Computed values

According to DFT (PBEsol), Mg₃Zr₉C₂N₁₀ (P3̄m1) has a net moment of 0.00 μB/formula unit.
At the DFT (r2SCAN) level, FeMn₂Ti₂O₈ (Cmce) (remark: another spin order may be lower) shows a magnetic moment of 4.00 μB per formula unit.
According to r2SCAN+U, Sc2Ti2O7 (Fd-3m) has a net magnetic moment of 0.00 μB per formula unit.
At the DFT (r2SCAN) level, Ba₈SrAu₄ (C2/m) shows a total spin moment per formula unit of 0.51 μB.
According to vdW-DF-cx, Ag₂BrCl (P4mm) has a total spin moment of 0.00 μB/formula unit.
According to r2SCAN+U+rVV10, MnZrO₃ (R3c) has a magnetic moment per formula unit of 0.00 μB.
At the LDA (VWN) level, TiIrCoAl (Pmmm) (remark: another spin order may be lower) shows a magnetic moment of 0.65 μB per formula unit.
According to DFT (r2SCAN), LiMoCl₆ (R3̄) (remark: another spin order may be lower) has a magnetic moment of 1.00 μB per formula unit.
At the MS-B86bl level, MnCoPd2Ni8 (I4mm) (remark: another spin order may be lower) shows a magnetic moment of 11.63 μB/formula unit.
At the r2SCAN+SOC level, Re₄Fe₂PtCo₃ (P4mm) (remark: another spin order may be lower) shows a total spin moment of 9.64 μB per formula unit.
According to DFT (r2SCAN), Sc(TeO₃)F (P2₁/m) has a total spin moment of 0.00 μB/formula unit.
According to DFT (PBEsol), Ca3Zn5Ge (Ima2) has a net moment of 0.00 μB/formula unit.
At the DFT (r2SCAN) level, Fe₂NiGaN (P4/mmm) shows a total spin moment of 0.00 μB per formula unit.
According to WC, Co₅Ni₂SiGe₃ (P6̄m2) (remark: another spin order may be lower) has a magnetic moment per formula unit of 2.20 μB.
At the DFT (r2SCAN) level, TaW15B16 (C2) shows a net magnetic moment of 0.00 μB/formula unit.
According to r2SCAN+U+rVV10, MnHfBr₆ (P3̄1c) has a total magnetic moment per formula unit of 0.00 μB.
According to DFT (r2SCAN), Hg₄Zr₈N₇ (P3̄m1) has a M_tot of 0.00 μB per formula unit.
According to r2SCAN+rVV10, YCuW₂O₈ (P2/c) has a magnetic moment of 0.00 μB/formula unit.
According to DFT-LDA, CrWPt₈Pd₂ (Fmmm) (remark: another spin order may be lower) has a total magnetic moment of 1.32 μB per formula unit.
At the r2SCAN+rVV10 level, BaCaCl4 (P2/c) shows a net magnetisation per formula unit of 0.00 Bohr magnetons.
At the optB86b-vdW level, ZrW₇ (P4/mmm) shows a net moment of 0.00 μB/formula unit.
At the optB88-vdW level, HfTe2 (P63mc) shows a magnetic moment per formula unit of 0.00 μB.
At the r2SCANh level, Ni₅MnTi₂O₁₂ (R3) shows a net magnetic moment of 0.00 μB per formula unit.
According to DFT (r2SCAN), HfCo₂B₂ (I4/mmm) has a total magnetic moment of 0.00 μB/formula unit.